Computed values

When LiPbNdIrO6 in #7 is calculated with r²SCAN (remark: 4f moments left out), the total spin moment is 0.00 μB/formula unit.